Q: What does rSCAN give for CdPb4Se5 (space group I4/mmm) (+2% biaxial strain in the (110) plane)?
A: The electron effective mass m* is 0.23 m_e.

Task: estimate the r²SCAN+rVV10 result for cubic ordered In$_{0.25}$Ga$_{0.75}$As (space group P$\bar{4}$3m, cubic).
Answer: electron effective mass m* 0.05 m_e

Q: What does DFT-PBEsol give for GaAl7P2As6 (space group Pm) (remark: doubtful)?
A: The electron effective mass m* is 0.32 m_e.

Q: What does r²SCAN+rVV10 give for monoclinic Ca$_{5}$SnTe$_{6}$ (space group C2/m, monoclinic)?
A: The electron effective mass m* is 0.39 m_e.

Q: What does r²SCAN+rVV10 give for rhombohedral As$_{2}$Te$_{2}$S (space group R$\bar{3}$m, rhombohedral)?
A: The electron effective mass m* is 0.14 m_e.

Task: estimate the DFT-r2SCAN result for monoclinic Ag$_{2}$V$_{2}$O$_{7}$ (space group C2/c, monoclinic).
Answer: electron effective mass m* 1.60 m_e

Task: estimate the DFT-PBEsol result for rhombohedral YAgOSe (space group R$\bar{3}$m, rhombohedral).
Answer: electron effective mass m* 0.29 m_e

Q: What does r²SCAN+U give for monoclinic Sr$_{2}$FeSbO$_{6}$ (space group C2/m, monoclinic)?
A: The electron effective mass m* is 2.40 m_e.

Q: What does r²SCAN+rVV10 give for monoclinic C$_{5}$H$_{12}$ClN (space group P2$_{1}$/c, monoclinic)?
A: The electron effective mass m* is 3.90 m_e.

Q: What does MS1 give for tetragonal Ba$_{2}$Pb$_{2}$HfZr$_{3}$O$_{12}$ (space group P$\bar{4}$m2, tetragonal)?
A: The electron effective mass m* is 0.37 m_e.

Q: What does r²SCAN+U give for monoclinic Zn$_{2}$NiAsO$_{6}$ (space group C2/c, monoclinic)?
A: The electron effective mass m* is 3.50 m_e.

Q: What does DFT-r2SCAN give for monoclinic Cd$_{2}$Hg$_{2}$ZnSe$_{3}$S$_{2}$ (space group Cm, monoclinic)?
A: The electron effective mass m* is 0.06 m_e.